Simulation summary

Compound & Space group & Theory & Result \\
\hline
γ-silicon nitride & - & MS2 & conventional cell volume 460.9 Å³; number of atoms in the cell 56 \\
lithium hexafluoroarsenate & R-3 & GGA-PBEsol & conventional cell volume (hexagonal axes, Z = 3) 286.9 Å³; volume per atom 11.95 Å³ \\
CeCoC2 & Amm2 & r²SCAN & conventional cell volume 101.8 Å³; number of formula units Z 2 \\
TaRh6In5 & P-3m1 & r²SCAN & conventional cell volume (Z = 1) 196.8 Å³ \\
TaNiAl2 & I-4m2 & SevenNet-l3i5 (machine-learned potential) & conventional cell volume 118.1 Å³; number of atoms in the cell 8; volume per atom 14.76 Å³ \\
BaYCu2Ge2 & P-3m1 & MS-B86bl & conventional cell volume (6 atoms) 133.5 Å³; volume per atom 22.24 Å³ \\
Co4IrAl5 & P4/mmm & MACE-MPA-0 (machine-learned potential) & conventional cell volume (10 atoms) 120.5 Å³ \\
GeSiO4 & P-421m & GGA-PBE & conventional cell volume 106.5 Å³; number of formula units Z 2 \\